Computed values

crystal, symmetry, theory, result
BaSi₇N₁₀, "Pc, no. 7", DFT (r2SCAN), volume of the conventional unit cell (Z = 2) 426.6 Å³
AgPbSeF, "P4/nmm, no. 129", DFT (r2SCAN), unit-cell volume 162.3 Å³; number of atoms in the cell 8; volume per atom 20.29 Å³
BaCu6As2, P4/mmm, r²SCAN+rVV10, unit cell volume 149.6 Å³; number of atoms in the cell 9
Ba₂Cd₂O₂TeS, "P3m1, no. 156", r²SCAN+rVV10, volume of the conventional unit cell (Z = 1) 204.6 Å³